compound	symmetry	functional	result
Ni5Zn2Sb	I4/mmm	r2SCAN meta-GGA	interband ε2 (3 eV) 8.3; interband ε2 (5 eV) 10
TiV5Mo2	I4/mmm	r2SCAN meta-GGA	interband ε2 (3 eV) 22; interband ε2 (5 eV) 11
Hf3B2Bi	P6_3/mmc	r2SCAN meta-GGA	interband ε2 (3 eV) 12; interband ε2 (5 eV) 9.0
LaMg4Cu2	Cmmm	r2SCAN meta-GGA	interband ε2 (3 eV) 11; interband ε2 (5 eV) 2.9
Ca2Pt4Ga3	Cmce	r2SCAN meta-GGA	interband ε2 (3 eV) 11; interband ε2 (5 eV) 5.7
Zr2NbGe	P4/mmm	r2SCAN meta-GGA	interband ε2 (3 eV) 17; interband ε2 (5 eV) 9.1
Zr6MoBi2	P-62m	r2SCAN meta-GGA	interband ε2 (3 eV) 16; interband ε2 (5 eV) 11
SrAu2As4	Fddd	r²SCAN+rVV10	interband ε2 (3 eV) 19; interband ε2 (5 eV) 10
Y4SbSe3	I4/mmm	r²SCAN+rVV10	interband ε2 (0.5 eV) 11; interband ε2 (0.75 eV) 3.3; interband ε2 (1 eV) 1.7; interband ε2 (1.25 eV) 1.6; interband ε2 (1.5 eV) 1.5; interband ε2 (2 eV) 1.4
Mg3Zr	Pm-3m	r2SCAN meta-GGA	interband ε2 (0.5 eV) 43; interband ε2 (0.75 eV) 18; interband ε2 (1 eV) 35; interband ε2 (1.25 eV) 27; interband ε2 (1.5 eV) 19; interband ε2 (2 eV) 13
CaZn6Si2	P4/mmm	r2SCAN meta-GGA	interband ε2 (0.5 eV) 65; interband ε2 (0.75 eV) 36; interband ε2 (1 eV) 36; interband ε2 (1.25 eV) 38; interband ε2 (1.5 eV) 36; interband ε2 (2 eV) 26
Ca2IrSb2	C2/m	r²SCAN+rVV10	interband ε2 (3 eV) 9.3; interband ε2 (5 eV) 8.1
Fe2Ge	P-62m	r2SCAN meta-GGA	interband ε2 (0.5 eV) 47; interband ε2 (0.75 eV) 49; interband ε2 (1 eV) 49; interband ε2 (1.25 eV) 42; interband ε2 (1.5 eV) 37; interband ε2 (2 eV) 23
MgIr2B2	Fddd	r2SCAN meta-GGA	interband ε2 (0.5 eV) 76; interband ε2 (0.75 eV) 17; interband ε2 (1 eV) 8.0; interband ε2 (1.25 eV) 8.8; interband ε2 (1.5 eV) 14; interband ε2 (2 eV) 17
La3Pd2Zn4	C2/m	r2SCAN meta-GGA	interband ε2 (0.5 eV) 95; interband ε2 (0.75 eV) 66; interband ε2 (1 eV) 47; interband ε2 (1.25 eV) 32; interband ε2 (1.5 eV) 22; interband ε2 (2 eV) 8.3
ScMg4Cu5	P4/mmm	r2SCAN meta-GGA	interband ε2 (0.5 eV) 116; interband ε2 (0.75 eV) 41; interband ε2 (1 eV) 20; interband ε2 (1.25 eV) 15; interband ε2 (1.5 eV) 14; interband ε2 (2 eV) 12
Ba2Pt6SnP	C2/m	r2SCAN meta-GGA	interband ε2 (3 eV) 12; interband ε2 (5 eV) 5.2
Nb5SnGe2	I4/mcm	r2SCAN meta-GGA	interband ε2 (3 eV) 14; interband ε2 (5 eV) 11
Sc3ZrO6	P2_1/m	r2SCAN meta-GGA	interband ε2 (3 eV) 0.53; interband ε2 (5 eV) 0.51
LaRuIn	Pnma	r2SCAN meta-GGA	interband ε2 (3 eV) 16; interband ε2 (5 eV) 6.6
Sc4C2BiS	P-6m2	r2SCAN meta-GGA	interband ε2 (3 eV) 9.4; interband ε2 (5 eV) 7.8
Ti2WSn	P4/mmm	r2SCAN meta-GGA	interband ε2 (0.5 eV) 36; interband ε2 (0.75 eV) 30; interband ε2 (1 eV) 26; interband ε2 (1.25 eV) 28; interband ε2 (1.5 eV) 28; interband ε2 (2 eV) 27
Ta5Cu	C2/m	r2SCAN meta-GGA	interband ε2 (0.5 eV) 77; interband ε2 (0.75 eV) 66; interband ε2 (1 eV) 52; interband ε2 (1.25 eV) 42; interband ε2 (1.5 eV) 34; interband ε2 (2 eV) 25
CaLa2YS4	P2/m	r2SCAN meta-GGA	interband ε2 (0.5 eV) 53; interband ε2 (0.75 eV) 13; interband ε2 (1 eV) 4.2; interband ε2 (1.25 eV) 2.1; interband ε2 (1.5 eV) 1.5; interband ε2 (2 eV) 1.8
Y2Ni4GeP3	P4mm	r2SCAN meta-GGA	interband ε2 (0.5 eV) 29; interband ε2 (0.75 eV) 28; interband ε2 (1 eV) 21; interband ε2 (1.25 eV) 22; interband ε2 (1.5 eV) 18; interband ε2 (2 eV) 14
Ba2Pd6ZnGa	C2/m	r2SCAN meta-GGA	interband ε2 (0.5 eV) 8.7; interband ε2 (0.75 eV) 19; interband ε2 (1 eV) 15; interband ε2 (1.25 eV) 14; interband ε2 (1.5 eV) 15; interband ε2 (2 eV) 19
Nb2WMn	Fm-3m	r2SCAN meta-GGA	interband ε2 (0.5 eV) 83; interband ε2 (0.75 eV) 66; interband ε2 (1 eV) 56; interband ε2 (1.25 eV) 59; interband ε2 (1.5 eV) 47; interband ε2 (2 eV) 32
PaVCo2H6	R-3m	r2SCAN meta-GGA	interband ε2 (0.5 eV) 27; interband ε2 (0.75 eV) 17; interband ε2 (1 eV) 24; interband ε2 (1.25 eV) 16; interband ε2 (1.5 eV) 17; interband ε2 (2 eV) 15
BaMg5Au3	Cmcm	r2SCAN meta-GGA	interband ε2 (0.5 eV) 89; interband ε2 (0.75 eV) 50; interband ε2 (1 eV) 33; interband ε2 (1.25 eV) 23; interband ε2 (1.5 eV) 19; interband ε2 (2 eV) 12
Ca2Rh4Sn3	Cmce	r2SCAN meta-GGA	interband ε2 (0.5 eV) 86; interband ε2 (0.75 eV) 63; interband ε2 (1 eV) 43; interband ε2 (1.25 eV) 29; interband ε2 (1.5 eV) 24; interband ε2 (2 eV) 16
Y3IrGa5	P-62m	r2SCAN meta-GGA	interband ε2 (3 eV) 18; interband ε2 (5 eV) 10
CaNi2H6	P6/mmm	r2SCAN meta-GGA	interband ε2 (3 eV) 3.1; interband ε2 (5 eV) 4.0